{"compound": "monoclinic Sr2(O2)F2", "space_group": "C2/m", "system": "calculated at 300 K", "method": "r²SCAN", "frequency ω at which the normalized cumulative κL of 100 nm grains reaches 50% [cm⁻¹]": 87, "frequency ω at which the normalized cumulative κL of 100 nm grains reaches 90% [cm⁻¹]": 174}
{"compound": "tetragonal CrSnIrO6 (chromium tin iridium oxide)", "space_group": "P4_2nm", "system": "calculated at 600 K", "method": "r²SCAN+U", "frequency ω at which the normalized cumulative κL of 100 nm grains reaches 50% [cm⁻¹]": 101, "frequency ω at which the normalized cumulative κL of 100 nm grains reaches 90% [cm⁻¹]": 220}
{"compound": "hexagonal BaSr2Y6O12 (barium strontium yttrium oxide)", "space_group": "P-6", "system": "calculated at 300 K", "method": "r²SCAN", "frequency ω at which the normalized cumulative κL of 100 nm grains reaches 50% [cm⁻¹]": 93, "frequency ω at which the normalized cumulative κL of 100 nm grains reaches 90% [cm⁻¹]": 230}
{"compound": "rhombohedral Mn2AlCr3Se8 (manganese aluminum chromium selenide)", "space_group": "R-3m", "system": "calculated at 300 K", "method": "r²SCAN", "frequency ω at which the normalized cumulative κL of 100 nm grains reaches 50% [cm⁻¹]": 62, "frequency ω at which the normalized cumulative κL of 100 nm grains reaches 90% [cm⁻¹]": 137}
{"compound": "orthorhombic Cu2NiO3 (copper nickel oxide)", "space_group": "Pmmn", "system": "calculated at 600 K", "method": "r²SCAN+U", "frequency ω at which the normalized cumulative κL of 100 nm grains reaches 50% [cm⁻¹]": 104, "frequency ω at which the normalized cumulative κL of 100 nm grains reaches 90% [cm⁻¹]": 263}
{"compound": "monoclinic calcium pyrovanadate (Ca2V2O7)", "space_group": "C2/m", "system": "calculated at 300 K", "method": "r²SCAN", "frequency ω at which the normalized cumulative κL of 100 nm grains reaches 50% [cm⁻¹]": 83, "frequency ω at which the normalized cumulative κL of 100 nm grains reaches 90% [cm⁻¹]": 263}
{"compound": "rhombohedral Sc2SiS", "space_group": "R-3m", "system": "calculated at 600 K", "method": "r²SCAN", "frequency ω at which the normalized cumulative κL of 100 nm grains reaches 50% [cm⁻¹]": 139, "frequency ω at which the normalized cumulative κL of 100 nm grains reaches 90% [cm⁻¹]": 220}
{"compound": "rhombohedral In3O3N", "space_group": "R-3m", "system": "calculated at 300 K", "method": "r²SCAN", "frequency ω at which the normalized cumulative κL of 100 nm grains reaches 50% [cm⁻¹]": 76, "frequency ω at which the normalized cumulative κL of 100 nm grains reaches 90% [cm⁻¹]": 180}
{"compound": "LiNdTi2O6", "space_group": "Pmc21", "system": "at 600 K", "method": "r²SCAN", "frequency ω at which the normalized cumulative κL of 100 nm grains reaches 50% [cm⁻¹]": 74, "frequency ω at which the normalized cumulative κL of 100 nm grains reaches 90% [cm⁻¹]": 369}
{"compound": "orthorhombic BaSrZnS3 (barium strontium zinc sulfide)", "space_group": "Pnma", "system": "calculated at 300 K", "method": "r²SCAN+rVV10", "frequency ω at which the normalized cumulative κL of 100 nm grains reaches 50% [cm⁻¹]": 58, "frequency ω at which the normalized cumulative κL of 100 nm grains reaches 90% [cm⁻¹]": 130}
{"compound": "tetragonal MgCdGe2P4", "space_group": "I-4", "system": "calculated at 600 K", "method": "r²SCAN", "frequency ω at which the normalized cumulative κL of 100 nm grains reaches 50% [cm⁻¹]": 57, "frequency ω at which the normalized cumulative κL of 100 nm grains reaches 90% [cm⁻¹]": 155}
{"compound": "monoclinic CoNbO4 (cobalt niobium oxide)", "space_group": "C2/m", "system": "calculated at 300 K", "method": "r²SCAN+U", "frequency ω at which the normalized cumulative κL of 100 nm grains reaches 50% [cm⁻¹]": 125, "frequency ω at which the normalized cumulative κL of 100 nm grains reaches 90% [cm⁻¹]": 325}